At the HSE level, CsNaHgF6 [P312] shows a calculated least direct gap of 2.60 eV and a calculated band gap with spin-orbit coupling of 2.54 eV. According to HSE, Rb2AgF6 [C2/m] has a calculated least direct gap of 2.17 eV. At the r2SCAN+U level, K3Cu2PdF9 [P4/mmm] shows a calculated least direct gap of 1.68 eV. According to HSE, Sr2ScSbO6 [P21/c] has a calculated least direct gap of 5.71 eV. According to HSE, Sr3AlBi3 [Cmce] has a calculated least direct gap of 0.79 eV, a calculated band gap with spin-orbit coupling of 0.19 eV and a calculated least direct gap with spin-orbit coupling of 0.19 eV. At the HSE level, Sr2CrO5 [C2/m] shows a calculated least direct gap of 2.14 eV and a calculated band gap with spin-orbit coupling of 2.13 eV. At the HSE level, RbCrV2O7 [P2/c] shows a calculated least direct gap of 3.29 eV. At the HSE level, NaLiCaZrF8 [I-4] shows a calculated least direct gap of 8.62 eV, a density of 3.47 g/cm³ and an energy above competing phases of 21 meV/atom.